First-principles data

tetragonal silver tetraiodomercurate by r²SCAN+rVV10 → vibrational free energy at 50 K 10 meV per atom, vibrational free energy at 100 K -2 meV per atom, vibrational free energy at 200 K -43 meV per atom, vibrational free energy at 298 K -95 meV per atom, vibrational free energy at 600 K -301 meV per atom, vibrational free energy at 1000 K -634 meV per atom